DFT results

Formula & Space group & Method & Remark & Result \\
\hline
CuInO2 & P4mm & DFT (PBE) & - & cell volume V 53.14 Å³; number of atoms in the cell 4 \\
rhombohedral Hg$_2$NF & R3m, No. 160 & DFT-LDA & - & cell volume V (hexagonal axes) 212.0 Å³; number of atoms in the cell 12 \\
tetragonal PmZnSbO & P4/nmm, No. 129 & r2SCAN meta-GGA & - & cell volume V 163.8 Å³; number of formula units Z 2 \\
Ga2PAs & Pmc21 & DFT (PBEsol) & - & cell volume V (8 atoms) 170.5 Å³ \\
Li2MnF5 & P-1 & r2SCAN+rVV10 & - & cell volume V (16 atoms) 159.7 Å³ \\
rhombohedral ReAl$_3$B$_8$ & R$\bar{3}$m, No. 166 & r2SCAN meta-GGA & - & cell volume V (hexagonal axes) 616.3 Å³; number of atoms in the cell 72 \\
triclinic TiV$_{15}$O$_{24}$ & P1, No. 1 & r2SCAN+U & - & cell volume V (40 atoms) 406.8 Å³; volume per atom 10.17 Å³ \\
tetrataenite (FeNi) & - & SevenNet-0 (machine-learned potential) & - & cell volume V (Z = 1) 22.60 Å³ \\
cubic ZrAg$_3$S$_4$ & P$\bar{4}$3m, No. 215 & PET-OMat-S (machine-learned potential) & - & cell volume V (Z = 1) 230.4 Å³ \\
hexagonal Mg$_3$Y$_3$RhCuZn & P$\bar{6}$, No. 174 & r2SCAN meta-GGA & - & cell volume V 194.2 Å³; number of formula units Z 1 \\
Ru & Im-3m & r2SCAN meta-GGA & - & cell volume V (2 atoms) 27.97 Å³; volume per atom 13.99 Å³ \\
cubic NiMn$_2$Se$_4$ & Fd$\bar{3}$m, No. 227 & DFT (PBE) & doubtful & cell volume V (Z = 8) 1087 Å³ \\